Calculated properties

Q: What does r2SCAN, from the elastic constants give for Cu7MgGe8O24 [P2/m, No. 10]?
A: The polycrystalline longitudinal sound velocity is 4.20 km s⁻¹, the S-wave velocity V_S of the polycrystalline aggregate is 2.47 km s⁻¹ and the elastic Debye temperature is 307 K.

Q: What does r2SCAN+rVV10, from the elastic constants give for Al6Sb4Te3 [Imm2, No. 44]?
A: The polycrystalline longitudinal sound velocity is 3.91 km s⁻¹, the S-wave velocity V_S of the polycrystalline aggregate is 2.25 km s⁻¹ and the elastic Debye temperature is 231 K.

Q: What does r2SCAN, from the elastic constants give for InGaO3 II?
A: The polycrystalline longitudinal sound velocity is 6.78 km s⁻¹, the S-wave velocity V_S of the polycrystalline aggregate is 3.52 km s⁻¹ and the elastic Debye temperature is 518 K.